Simulation summary

1. a-(ZnO)0.511(GeO2)0.319(Ga2O3)0.064(WO3)0.106: r2SCAN+rVV10 (remark: a learned potential made the glass) mass density (ρ) 5.27 g/cm^3
2. GaAsSe3 [Cmc21]: rev-vdW-DF2 calculated density 5.11 g/cm^3, decomposition energy (negative if stable) 31 meV per atom
3. ScZr2N3 [P4/nmm, No. 129]: r2SCAN calculated density 6.30 g/cm^3, decomposition energy (negative if stable) 15 meV per atom, cohesive energy 7.00 eV/atom, electronic DOS g(EF) 0.26 per eV per atom
4. MnFe2O4 [P3m1, No. 156]: r2SCAN+U+rVV10 calculated density 4.76 g/cm^3, decomposition energy (negative if stable) 108 meV per atom; vs measured: MnFe2O4 (spinel, Fd-3m): density 5 g/cm³ (293 K)
5. PdIn [Pm-3m, No. 221]: PBEsol calculated density 10.73 g/cm^3, decomposition energy (negative if stable) 9 meV per atom, electronic DOS g(EF) 0.34 per eV per atom
6. amorphous Fe52Co34B14: r2SCAN (remark: a learned potential made the glass) mass density (ρ) 7.85 g/cm^3
7. a-(HfO2)0.413(Al2O3)0.2(La2O3)0.133(TiO2)0.253: r2SCAN+rVV10 (remark: a learned potential made the glass) mass density (ρ) 6.062 g/cm^3, tensile modulus 121.768 GPa, average cation coordination 5.788, mean bond length 2.108 Å, per-atom formation energy -3.533 eV/atom
8. a-(Al2O3)0.37(SiO2)0.391(HfO2)0.159(Ta2O5)0.08: r2SCAN+rVV10 (remark: a learned potential made the glass) mass density (ρ) 4.302 g/cm^3, tensile modulus 109.681 GPa, average cation coordination 4.632, mean bond length 1.822 Å, per-atom formation energy -3.146 eV/atom
9. Rb2LiAlH6 [P-3m1]: r2SCAN calculated density 2.41 g/cm^3, decomposition energy (negative if stable) -19 meV per atom, cohesive energy 2.43 eV/atom
10. Hg2BeTe3 [Cc, No. 9]: r2SCAN+rVV10 calculated density 7.35 g/cm^3, decomposition energy (negative if stable) 17 meV per atom, cohesive energy 2.39 eV/atom
11. AgCdVO4 [Pnma, No. 62]: r2SCAN calculated density 5.94 g/cm^3, decomposition energy (negative if stable) -22 meV per atom, cohesive energy 4.61 eV/atom
12. a-Te70Sb30: r2SCAN+rVV10 (remark: a learned potential made the glass) mass density (ρ) 5.888 g/cm^3, tensile modulus 20.874 GPa, average coordination number Z 2.613, mean bond length 2.904 Å, per-atom formation energy 0.023 eV/atom